Simulation summary

crystal  symmetry  system  method  remark  result
hexagonal Ni₃InSn₅  P6/mmm  -  r2SCAN  -  N(EF) 0.62 per eV per atom
tetragonal NpAgSb₂  P4/nmm  -  r2SCAN  -  net magnetization 0.00 μB per atom
Sc4AlGaN2  P-6m2  -  PBEsol  -  electrical resistivity at 300 K 35.5 μΩ-cm
2D heterostructure Mo₀.₅W₀.₅Te₂/WSSe  -  -  r2SCAN+rVV10  -  interfacial binding energy (Eb) 17.51 meV/Å^2; van der Waals gap 3.75 Å; interlayer dipole step -0.015 eV
monoclinic Mn₂CdHgS₃Se  Pm  -  MACE-MPA-0 (machine-learned potential)  not the ground state  mean atomic volume 25.2 Å³/atom
monoclinic Fr₂H₂Po  C2/c  -  r2SCAN+rVV10  -  hole mass mh at 13 degrees from [10−1] 2.0 m_e; m*h,b 2.5 m_e; hole mass mh at 14 degrees from [101] 2.6 m_e
Li2AgNpCl8  P-1  -  r2SCAN+rVV10 shifted to the HSE06 gap  -  refractive index nc at 589 nm 0.99; n(589 nm) at 22° from the b axis 1.81; RI at 589 nm (vibration direction 35° from a) 1.96
thortveitite-type dicalcium diarsenate(110) slab  C2/m  top layer 2 O, then Ca, from the bulk band edges  r2SCAN  -  conduction band minimum below the vacuum level 2.38 eV
cubic Ta₆IrAu(321) slab  Pm-3  -  r2SCAN  -  specific surface energy 2.85 J/m2
monoclinic AlB₃N₃P  Cm  -  PET-OMat-S (machine-learned potential)  -  arithmetic mean of the Voigt and Reuss shear moduli 84.56 GPa; aggregate Young's modulus Y (VRH) 215.6 GPa; Poisson's ratio (Hill) 0.275; vL (polycrystal) 9.980 km/s; polycrystalline transverse sound velocity 5.560 km/s; θD from elastic constants 854.2 K
monoclinic CuMnBr₆  C2/m  -  r2SCAN+U+rVV10  -  theoretical bandgap energy 0.19 eV
hexagonal Yb₇Au₃  P6₃mc  -  r2SCAN  -  N(EF) 0.83 per eV per atom